Calculated properties

formula, symmetry, functional, imaginary refractive index k of the film at 532 nm, film refractive index at 532 nm
O18Pb2SnTi3W3, No. 2, "r2SCAN with the gap of HSE06, with independent particles", 0.00, 2.67